DFT results

| compound | space group | method | remark | result |
|---|---|---|---|---|
| iron platinum antimonide FePt$_{2}$Sb | I4/mmm | HSE | doubtful: it relaxed to a cell whose proportions differ from the given one's by over 8% | unit cell volume 132.2 Å³; number of atoms in the cell 8 |
| BiScTeO$_{6}$ | P$\bar{3}$1c | r²SCAN | - | unit cell volume 243.4 Å³; number of formula units Z 2 |
| Pd-Pt-Al compound Pd$_{5}$PtAl$_{2}$ | I4/mmm | GGA-PBEsol | - | unit cell volume (16 atoms) 228.7 Å³ |
| NaPuCl5 | C2/c | r2SCAN+U | - | unit cell volume 793.8 Å³; number of formula units Z 4 |